1. SiGe (110)/AlGaAs₂ (100) [zincblende (110)] heterojunction: HSE06 (remark: not checked against measurements) VBM of SiGe relative to AlGaAs₂ 0.62 eV, CBM of SiGe relative to AlGaAs₂ -0.12 eV
2. thortveitite (Sc₂Si₂O₇), 12 GPa: EV93 calculated direct gap Eg,dir 5.111 eV
3. Sr₂Mg₁₆In (R3m, No. 160): r2SCAN ρλ product along the least favorable axis 26.0 ×10⁻¹⁶ Ω m²
4. DyVO4 (I41/amd), (110) surface, 5.0 Å film: HSE06 surface ionisation energy 8.57 eV